Calculations on LaIr4Sn6 [I-42m, no. 121] with r²SCAN yield a principal EFG component V_zz at the La site of 19.5 ×10²¹ V/m², an asymmetry parameter of the electric field gradient at La of 0.00, an unsigned quadrupole coupling constant (QCC) of La of 97.3 MHz and a highest nuclear quadrupole resonance frequency of lanthanum of 20.8 MHz. Calculations on AlSb0.0625As0.9375/Ga0.875In0.125As, pseudomorphic on Ga0.875In0.125As(001) with HSE06 + spin-orbit coupling yield a CBO (second layer relative to the first layer) of -0.347 eV, a VBO (first layer relative to the second layer) of -0.446 eV, a calculated energy gap of the first layer of 1.844 eV and a calculated energy gap of the second layer of 1.051 eV.